Computed values

SrLaCd in P4/mbm | r2SCAN meta-GGA | D_calc 4.95 g cm⁻³ | E_hull (compound itself excluded from the hull) 92 meV atom⁻¹ | energy of cohesion 2.42 eV atom⁻¹ | D(E_F) 1.00 per eV per atom